Calculated properties

[DFT-r2SCAN] DyYNi₃P₃O (space group #129) (remark: 4f moments left out): net moment = 0.00 μB/formula unit